Simulation summary

| formula | space group | method | result |
|---|---|---|---|
| Pb₄N₂BrI | R3̄m | MACE-MPA-0 (machine-learned potential) | unit cell volume (hexagonal axes) 623.1 Å³; number of formula units Z 3; volume per atom 25.96 Å³ |
| Cs₂GeBr₆ | Fm3̄m | GGA-PBE | unit cell volume 1366 Å³; number of atoms in the cell 36 |
| calcium sulphide | P6₃/mmc | PET-OMat-S+D3(BJ) (machine-learned potential) | unit cell volume 109.6 Å³; number of formula units Z 2; volume per atom 27.40 Å³ |
| barium indium tantalate | Fm3̄m | HSE | unit cell volume (40 atoms) 570.0 Å³ |
| GeSb2S2Te2 | R3m | rev-vdW-DF2 | unit cell volume (hexagonal axes, Z = 3) 566.4 Å³; volume per atom 26.97 Å³ |
| InGaP₂ | P3m1 | GGA-PBEsol | unit cell volume (4 atoms) 90.61 Å³ |
| CsCrSb2S7 | C2 | HSE | unit cell volume 695.0 Å³; number of formula units Z 2 |
| Ti4Ga3Hg | I4/mmm | HSE | unit cell volume (16 atoms) 259.3 Å³ |
| NaSr₂Ta₃O₁₀ | P4/mmm | r²SCAN | unit cell volume (Z = 1) 231.9 Å³ |
| niobium monotelluride | Fm3̄m | LDA | unit cell volume (8 atoms) 174.1 Å³; volume per atom 21.76 Å³ |
| copper iron selenide | P4̄2m | rev-vdW-DF2 | unit cell volume (8 atoms) 163.4 Å³ |
| Y2Co3Al | R-3m | GGA-PBEsol | unit cell volume (hexagonal axes, Z = 3) 276.6 Å³ |